[revPBE] cubic perovskite TlMnCl3: formation energy from the elements = -1.1 eV per atom
[HISS] C14H16N2Se6 (#2), at 4 GPa: theoretical minimum direct band gap = 1.758 eV
[r2SCAN] BiScO3 (P21/c): elastic tensor component C11 = 104 GPa, elastic tensor component C12 = 48.3 GPa, elastic tensor component C13 = 66.0 GPa, elastic tensor component C22 = 160 GPa, elastic tensor component C23 = 49.3 GPa, elastic tensor component C33 = 168 GPa
[r2SCAN+U+rVV10] CsTi2Br7 (P21/m): unsigned quadrupole coupling constant (QCC) of Ti = 37.7 MHz, highest nuclear quadrupole resonance frequency of titanium = 8.08 MHz
[r2SCAN+rVV10] CaLa2YSb4 (#10), 121Sb Mössbauer spectrum: ⟨δ⟩ relative to InSb = 0.88 mm/s
[r2SCAN+rVV10] W3MoSe4S4 (P-6m2), (0001) surface, ending in Se over Mo, from the bulk band edges: conduction band minimum below the vacuum level = 4.3 eV
[HSE06] YBO3 (#2): theoretical minimum direct band gap = 7.30 eV, theoretical band gap with SOC = 7.20 eV
[r2SCAN] Y2Co2Cu (#15): electric field gradient V_zz at Y = 7.48 ×10²¹ V/m², Y quadrupolar asymmetry parameter η_Q = 0.53, electric field gradient V_zz at Co = -4.08 ×10²¹ V/m², Co quadrupolar asymmetry parameter η_Q = 0.42, unsigned quadrupole coupling constant (QCC) of Co = 41.5 MHz, highest nuclear quadrupole resonance frequency of cobalt = 8.73 MHz
[GW (G0W0 from r2SCAN)] ordered ZnTe0.125Se0.875 (#216): quasi-particle pole strength at the valence band top = 0.78, Z_CBM = 0.81, theoretical band gap with SOC = 2.24 eV
[r2SCAN+rVV10 with HSE06 band edges] orthorhombic PbCl2(100) covered by cubic InP(110): valence band offset E_v(InP) − E_v(PbCl2) = 2.19 eV
[HSE06] AgBiVO5 (#2): theoretical minimum direct band gap = 1.93 eV, theoretical band gap with SOC = 1.85 eV
[r2SCAN+rVV10 with HSE06 band edges] BiSb3Se6 (#11), selenium-on-antimony antisite defect, Wyck. 2e, frac. coords 0.35 0.25 0.93, defect's lowest-energy growth limit: defect formation enthalpy with the Fermi energy at midgap = 0.74 eV
[r2SCAN+rVV10] TmCuTe2 (P3m1): compression modulus = 59 GPa
[r2SCAN] Cu2GaSe2S (#9), (010)-oriented surface, GaSeS-terminated, with Cu beneath: work function = 5.3 eV
[PBEsol] ScCoBC (Pm), Pm order with 33% unlike pairs: formation energy from the elements = -0.4 eV per atom
[r2SCAN+U] Cr3BO6 (#62), 300 K: phononic part of the thermal conductivity for heat flow along the crystallographic a axis = 34 W/m-K, lattice thermal conductivity κ_l in the b direction = 35 W/m-K, c-axis phonon thermal conductivity k_ph = 35 W/m-K